Computed values

DFT (r2SCAN) run on MgGaAl6 [Amm2, orthorhombic] finished: Ga quadrupolar coupling magnitude = 2.63 MHz, highest Ga NQR frequency = 1.38 MHz
DFT (r2SCAN) run on MnFeZnN [R3m, rhombohedral] finished: N quadrupolar coupling magnitude = 0.352 MHz, highest N NQR frequency = 0.273 MHz